First-principles data

Task: estimate the r²SCAN result for Ir2Mg3Si (Fd-3m).
Answer: volume of the unit cell 1553 Å³ and number of formula units Z 16

Task: estimate the r²SCAN result for Mg3IrO5 (C2/m).
Answer: unit-cell volume 371.9 Å³, number of atoms in the cell 36 and volume per atom 10.33 Å³

Task: estimate the r2SCAN+U result for CuMg14ZnO16 (Pmmm).
Answer: unit cell volume (Z = 1) 298.6 Å³

Task: estimate the r²SCAN result for KLuO2 (R-3m).
Answer: cell volume V (hexagonal axes, Z = 3) 182.5 Å³

Q: What does r²SCAN give for GeO5Sn4 (P4/n)?
A: The volume of the conventional unit cell is 344.6 Å³ and the number of formula units Z is 2.

Q: What does r2SCAN+rVV10 give for BaNi3Zn5 (Cmcm)?
A: The cell volume (Z = 4) is 594.7 Å³.

Q: What does MACE-MPA-0 (machine-learned potential) give for Ge2Ni2PdRh (P4mm)?
A: The unit cell volume (6 atoms) is 81.58 Å³.

Task: estimate the rigid-ion Morse (force field) result for Ba6GeO10Si (I-42m).
Answer: cell volume V 623.7 Å³ and number of atoms in the cell 36

Task: estimate the revTPSS result for C3Ta2Zr (Immm).
Answer: cell volume (12 atoms) 138.6 Å³

Task: estimate the PET-OMat-S (machine-learned potential) result for L12-ordered Au3Cu.
Answer: cell volume 65.91 Å³ and number of formula units Z 1

Task: estimate the r²SCAN result for Ti4Ru3Cu (Fmmm).
Answer: unit cell volume (64 atoms) 924.3 Å³ and volume per atom 14.44 Å³

Q: What does PET-MAD-S 1.6 (machine-learned potential) give for ScGaSb2 (R-3m)?
A: The unit-cell volume (hexagonal axes) is 298.9 Å³ and the number of atoms in the cell is 12.

Task: estimate the MACE-MPA-0 (machine-learned potential) result for SnGeSi (P-1).
Answer: volume of the conventional unit cell 153.9 Å³ and number of formula units Z 2

Q: What does r²SCAN give for AlGa2InSb4 (Pmm2)?
A: The volume of the conventional unit cell (8 atoms) is 244.0 Å³ and the volume per atom is 30.50 Å³.

Q: What does r²SCAN give for STl (Pa-3)?
A: The cell volume is 526.1 Å³ and the number of atoms in the cell is 16.

Task: estimate the GGA-PBEsol result for Ga8N4As3Sb (P3m1).
Answer: volume of the conventional unit cell 274.7 Å³ and number of atoms in the cell 16